Computed values

antiperovskite Na3OBr
functional: r2SCAN
G-modulus: 25.5 GPa
Young's modulus E: 61.9 GPa
lateral contraction ratio ν: 0.21
D_calc: 2.93 g/cm³
bulk modulus (K): 36.1 GPa
Ranganathan–Ostoja-Starzewski anisotropy index: 0.06
expt.: bulk modulus 58.6 GPa (cubic)

Mg4 Sr1 Zn1 (Pmma)
functional: r2SCAN
G-modulus: 18.0 GPa
Young's modulus E: 45.8 GPa
lateral contraction ratio ν: 0.27
D_calc: 2.71 g/cm³
bulk modulus (K): 33.5 GPa
Ranganathan–Ostoja-Starzewski anisotropy index: 3.3

LiV4OF11 (P1)
functional: r²SCAN+U
G-modulus: 42 GPa
Young's modulus E: 98 GPa

Al1 Cd1 Gd3 S7 (P6_3)
functional: r2SCAN
G-modulus: 33 GPa
Young's modulus E: 85 GPa

Ga1 Pt1 Y2 (P2_1/m)
functional: r2SCAN
G-modulus: 26.6 GPa
Young's modulus E: 72.2 GPa
lateral contraction ratio ν: 0.36
D_calc: 8.01 g/cm³
bulk modulus (K): 82.3 GPa
Ranganathan–Ostoja-Starzewski anisotropy index: 2.6

Co1 Ge1 Mn1 Ni1 (F-43m)
functional: r2SCAN
G-modulus: 84.4 GPa
Young's modulus E: 218 GPa
lateral contraction ratio ν: 0.29
D_calc: 8.43 g/cm³
bulk modulus (K): 176 GPa
Ranganathan–Ostoja-Starzewski anisotropy index: 0.92

rock-salt TmSb
functional: r²SCAN+rVV10
G-modulus: 44.8 GPa
Young's modulus E: 111 GPa
lateral contraction ratio ν: 0.24
D_calc: 8.58 g/cm³
bulk modulus (K): 69.7 GPa
Ranganathan–Ostoja-Starzewski anisotropy index: 1.1

I3 La3 P1 (I4_132)
functional: r²SCAN+rVV10
G-modulus: 21.1 GPa
Young's modulus E: 53.7 GPa
lateral contraction ratio ν: 0.27
D_calc: 5.69 g/cm³
bulk modulus (K): 38.8 GPa
Ranganathan–Ostoja-Starzewski anisotropy index: 1.6

Al1 Ga1 N2 (I-42d)
functional: r2SCAN
G-modulus: 122 GPa
Young's modulus E: 304 GPa
lateral contraction ratio ν: 0.25
D_calc: 4.75 g/cm³
bulk modulus (K): 203 GPa
Ranganathan–Ostoja-Starzewski anisotropy index: 1.1

InNb3O9 (P21/m)
functional: r²SCAN+rVV10
G-modulus: 42 GPa
Young's modulus E: 116 GPa

Ba5Re3O15F (P63cm)
functional: r2SCAN
G-modulus: 23.7 GPa
Young's modulus E: 63.2 GPa
lateral contraction ratio ν: 0.33
D_calc: 6.21 g/cm³
bulk modulus (K): 61.1 GPa
Ranganathan–Ostoja-Starzewski anisotropy index: 0.14

Cu1 Dy2 K1 O4 (P2/m)
functional: r²SCAN+U
G-modulus: 46 GPa
Young's modulus E: 118 GPa

Mo1 Rh6 Zn5 (Cmmm)
functional: r2SCAN
G-modulus: 78.6 GPa
Young's modulus E: 209 GPa
lateral contraction ratio ν: 0.33
D_calc: 10.6 g/cm³
bulk modulus (K): 208 GPa
Ranganathan–Ostoja-Starzewski anisotropy index: 0.72

Ca1 S4 Sc3 (Cmmm)
functional: r2SCAN
G-modulus: 58.5 GPa
Young's modulus E: 145 GPa
lateral contraction ratio ν: 0.24
D_calc: 3.36 g/cm³
bulk modulus (K): 93.3 GPa
Ranganathan–Ostoja-Starzewski anisotropy index: 0.91

Au1 Co1 N1 Sr2 (P4/mmm)
functional: r2SCAN
G-modulus: 37.3 GPa
Young's modulus E: 95.0 GPa
lateral contraction ratio ν: 0.27
D_calc: 7.09 g/cm³
bulk modulus (K): 66.9 GPa
Ranganathan–Ostoja-Starzewski anisotropy index: 1.4

In1 Pd4 Sn1 Y2 (P-3m1)
functional: r2SCAN
G-modulus: 38.9 GPa
Young's modulus E: 105 GPa
lateral contraction ratio ν: 0.34
D_calc: 8.62 g/cm³
bulk modulus (K): 111 GPa
Ranganathan–Ostoja-Starzewski anisotropy index: 0.06

TaZnAl (Amm2)
functional: r2SCAN
G-modulus: 118 GPa
Young's modulus E: 287 GPa
lateral contraction ratio ν: 0.22
D_calc: 10.1 g/cm³
bulk modulus (K): 168 GPa
Ranganathan–Ostoja-Starzewski anisotropy index: 0.03

Ca3Pt2Bi3 (Cmcm)
functional: r²SCAN+rVV10
G-modulus: 28 GPa
Young's modulus E: 73 GPa

Cu1 F2 Mn1 O4 Sb1 (Pna2_1)
functional: r²SCAN+U
G-modulus: 57 GPa
Young's modulus E: 152 GPa

Ti4Au3Al2 (C2/m)
functional: r2SCAN
G-modulus: 54.0 GPa
Young's modulus E: 142 GPa
lateral contraction ratio ν: 0.32
D_calc: 9.32 g/cm³
bulk modulus (K): 126 GPa
Ranganathan–Ostoja-Starzewski anisotropy index: 1.8

La2Cu2O2SeS (P4mm)
functional: r2SCAN
G-modulus: 40.0 GPa
Young's modulus E: 104 GPa
lateral contraction ratio ν: 0.30
D_calc: 6.49 g/cm³
bulk modulus (K): 84.1 GPa
Ranganathan–Ostoja-Starzewski anisotropy index: 0.44

F2 H1 N1 O4 S2 (P2_1)
functional: r²SCAN+rVV10
G-modulus: 7.9 GPa
Young's modulus E: 20.2 GPa
lateral contraction ratio ν: 0.27
D_calc: 2.39 g/cm³
bulk modulus (K): 14.0 GPa
Ranganathan–Ostoja-Starzewski anisotropy index: 1.4

RbCa(CO3)F (P-62m)
functional: r2SCAN
G-modulus: 26 GPa
Young's modulus E: 67 GPa

S5 Sc5 Se1 (C2/m)
functional: r2SCAN
G-modulus: 56.0 GPa
Young's modulus E: 138 GPa
lateral contraction ratio ν: 0.23
D_calc: 3.57 g/cm³
bulk modulus (K): 85.7 GPa
Ranganathan–Ostoja-Starzewski anisotropy index: 0.61